crystal, space group, method, cell length a [Å], unit cell dimension b [Å], unit-cell edge length c [Å]
BaCs₂S₄Sn₂, C2/m, r2SCAN meta-GGA, 18.48, 4.196, 8.908